Simulation summary

Calculations on InGa4P4Sb (R3m) (+6.75% shear strain between [11-20] and [1-100]) with r2SCAN (remark: without LO-TO splitting) yield an ω_max(Γ) of 373 cm-1.
With PBEsol, we obtain for sodium gallium arsenide (NaGaAs) (C2/m) (+1.12% shear strain between [001] and [010]) an E_strained − E_unstrained of 0.097 meV per atom and a σ_shear of 0.128 GPa.
With r2SCAN + spin-orbit coupling, we obtain for SrHfNi10 (Pmmm) a magnetic anisotropy ΔE of 0.037 meV per magnetic atom, a magnetocrystalline anisotropy field μ₀H_A of 3.4 T, a magnetic hardness parameter κ of 2.47, an upper bound on (BH)_max of 15 kJ/m³ and a spin magnetisation of 0.28 T.
With r2SCAN, we obtain for the (101) surface of SrAg2Si2 (I4/mmm) (ending in Ag over Si and, on the other side, ending in Sr over Ag) a surface energy averaged over both terminations of 1.07 J/m2 and an isotropic part of the mean tensile surface stress of 0.4 N/m.
Calculations on Zn4BeS5 (I-4m2) with r2SCAN yield a specific heat c at T = 300 K of 0.510 J/g·K.
Calculations on KNaIrCl6 (P-31c) with r2SCAN+rVV10 yield a density of states effective mass for electrons of 6.4 m0, an effective density of states at the conduction band edge at 300 K of 4e+20 cm⁻³, an energy offset of the next same-spin conduction band of 0.01 eV, a m_h* of 11 m0, a hole density-of-states effective mass of 8.4 m0 and an effective density of states in the valence band at 300 K of 6.1e+20 cm⁻³.
With r2SCAN+rVV10, we obtain for C₄H₈Cl₂O₂Sn (P2₁/c) an E_above_hull of 179 meV per atom, a cohesive energy of 4.11 eV atom⁻¹, a mass per unit volume of 2.28 g/cc and a ΔH_f (incl. SOC) of -0.498 eV atom⁻¹.
Calculations on scandium aluminum nitride (Sc₉Al₃N₂) (P-3m1) with r2SCAN yield a normalized volume derivative of the magnetic moment, (V/M)(dM/dV) of 2.90 and a bulk modulus (K) of 92.4 GPa.
Calculations on titanium molybdenum sulfide (TiMo₆S₈) (R-3) (double counting: fixed, bands: pbesol, kelvin: 600) with PBEsol+DMFT at 600 K with a fixed double counting, paramagnetic yield a DMFT-calculated electronic gap of the paramagnet of 0.0 eV, a DMFT mass enhancement of 2.16, a DMFT electronic specific heat coefficient per formula unit of 40.0 mJ/(mol K²), a largest long-time local moment (z component, paramagnetic DMFT) of 1.16 μB and a highest DMFT-calculated instantaneous local moment along the quantization axis of 1.77 μB.
With r2SCAN with HSE06 band edges, we obtain for Mg on Ga's site in GaAlO3 (R32) (remark: further charges may be stable) an emission bandwidth at 300 K for electron capture by a center of charge 0 of 0.78 eV.
Calculations on Ti₂InN MAX phase with PBEsol yield a D(E) averaged from about 0.2 eV below to about 0.2 eV above E_F of 0.564 states/eV per atom.
With r2SCAN, we obtain for zinc gallium aluminum selenide (ZnGaAlSe₄) (I-4) a density of states effective mass for electrons of 0.20 m0, an effective density of states at the conduction band edge at 300 K of 2.2e+18 cm⁻³, an energy of the next conduction band above the lowest one of 0.79 eV, a m_h* of 0.70 m0, a hole density-of-states effective mass of 2.5 m0 and an effective density of states in the valence band at 300 K of 9.9e+19 cm⁻³.